Simulation summary

Within r2SCAN+rVV10, Ru (0001) on a Ta-terminated Ta2N (10−11) (ε-Fe2N type) substrate (remark: this method failed its lab check) is found to have a separation work of 5.22 J m⁻², a work of adhesion (capped at twice the metal surface energy) of 5.22 J m⁻² and an equilibrium contact angle of 52 °. Fddd TiSi2(010) on Fm-3m YH2(111) was studied in r2SCAN+rVV10, where its ideal work of separation (W_sep) equals 1.75 J m⁻², its shortest film–substrate distance equals 1.93 angstrom and its contact potential equals 1.59 eV. monoclinic Bi5Au2Sr5 in C2/m was studied in r2SCAN+rVV10, where its cell volume per atom equals 33 A^3/atom. Within DFT (r2SCAN), SrPtCuIn5 in Imm2 is found to have an optical reflectivity R at 450 nm of 63 %, an optical reflectivity R at 550 nm of 68 %, an optical reflectivity R at 633 nm of 69 % and an optical reflectivity R at 650 nm of 69 %. Within DFT (r2SCAN), HfZrO4 in Cmmm (at 3 GPa) is found to have a largest Hf–ligand distance in the first coordination shell of 2.081 angstrom and a volume change of -1.304 %. triclinic Co4As2P2SeS3 in P1 was studied in DFT (PBEsol), where its formation enthalpy equals -0.6 eV atom⁻¹. monoclinic Zr7GeMo16O64 in C2/m was studied in rev-vdW-DF2, where its formation enthalpy equals -2.4 eV atom⁻¹. triclinic C15H16INORu in P-1 was studied in r2SCAN+rVV10, where its computed lowest direct bandgap including spin-orbit interaction equals 2.28 eV. Within r2SCAN+rVV10, BaBi2O4 in C2/m is found to have a Ba-projected mean phonon frequency of 103 cm^-1, a Bi-projected mean phonon frequency of 111 cm^-1 and an O-projected mean phonon frequency of 359 cm^-1. Within r2SCAN+U, MnMoO3(SeO3)·H2O in P-1 is found to have a single-crystal elastic constant C11 of 103 GPa, a single-crystal elastic constant C12 of 38.1 GPa, a single-crystal elastic constant C13 of 44.4 GPa, a single-crystal elastic constant C22 of 86.3 GPa, a single-crystal elastic constant C23 of 37.7 GPa and a single-crystal elastic constant C33 of 97.3 GPa. Within DFT (r2SCAN), Ca3AlP3 in Pnma is found to have a valence-band separation Ev1 − Ev2 of 0.00 eV. Within PET-OMat-S (machine-learned potential), orthorhombic Al4P3As in Pmm2 is found to have an incompressibility of 79 GPa. tetragonal Au4Si in I-42m (-4.5% axial strain in the [110] direction) was studied in SG4, where its lowest optical phonon frequency at Γ (imaginary shown as negative) equals 29.08 cm^-1. orthorhombic NpI2Cl3 in Imm2 was studied in r2SCAN+rVV10, where its computed smallest direct band-gap energy Eg,dir equals 0.59 eV and its computed E_gap with SO coupling equals 0.50 eV. tetragonal MgCuO2 in I4_1/amd (absolute temperature 300 K) was studied in DFT (r2SCAN), where its phonon thermal conductivity along the a axis equals 26 W/mK, its b-axis lattice thermal conductivity equals 26 W/mK and its lattice thermal conductivity along [001] equals 9.4 W/mK. Within DFT (r2SCAN), orthorhombic Th2CrN3 in Immm is found to have a formation enthalpy of -1.6 eV atom⁻¹. SrPtSb in P-6m2 was studied in r2SCAN+rVV10, where its optical reflectivity R at 450 nm equals 36 %, its optical reflectivity R at 550 nm equals 43 %, its optical reflectivity R at 633 nm equals 57 % and its optical reflectivity R at 650 nm equals 57 %. trigonal DyBaRbBr6 in P-31c was studied in hybrid DFT (HSE06) (remark: 4f levels left out), where its computed smallest direct band-gap energy Eg,dir equals 5.78 eV. A neutral missing magnesium atom (v_Mg) in tetragonal MgY2Ge2 in P4/mbm (Mg-rich regime) was studied in DFT (r2SCAN), where its formation energy without structural relaxation equals 1.95 eV. orthorhombic PdMnNaO4 in Imma was studied in r2SCAN+U, where its hole effective mass along the c axis equals 2.1 m0, its hole effective mass along b equals 2.9 m0 and its effective hole mass parallel to a equals 3.1 m0. The (110) surface of LaCr2Al20 in Fd-3m (ending in half a plane of CrAl over 2 Al) was studied in DFT (r2SCAN), where its out-of-plane displacement of outer aluminum atoms (positive away from the slab centre) equals -0.28 angstrom and its out-of-plane displacement of outer chromium atoms (positive away from the slab centre) equals 0.01 angstrom. Within DFT (r2SCAN), tetragonal CuRh3La2Si4 in P-4m2 is found to have an imaginary dielectric function ε2 (interband only) at 3 eV of 9.5 and an imaginary dielectric function ε2 (interband only) at 5 eV of 8.1. A substitutional fluorine impurity at the oxygen site (F_O) in double perovskite ScCa2SbO6 (4e position (0.16, 0.03, 0.26), grown under conditions most conducive to this defect) was studied in r2SCAN with HSE06 band edges, where its defect formation enthalpy with the Fermi energy at midgap equals 0.60 eV. orthorhombic CoLaSb3 in Pbcm was studied in DFT (r2SCAN), where its n(Sb 5s) per atom summed over filled states equals 1.6, its normalized first moment of the occupied Sb 5s projected density of states about EF equals -9.42 eV, its n(Sb 5p) per atom summed over filled states equals 3.4 and its normalized first moment of the occupied Sb 5p projected density of states about EF equals -3.02 eV.